DFT results

Task: estimate the r²SCAN result for Sc$_3$TiGa$_{12}$ in P4/mmm, #123.
Answer: scandium 3d density of states at the Fermi energy per eV per scandium atom 0.47, titanium 3d density of states at the Fermi energy per eV per titanium atom 0.97, gallium 4s density of states at the Fermi energy per eV per gallium atom 0.11 and gallium 4p density of states at the Fermi energy per eV per gallium atom 0.20